CdRhCe (P$\bar{6}$2m) by r2SCAN (remark: the magnetic order is undecided) → magnetic moment 1.0 μB/formula unit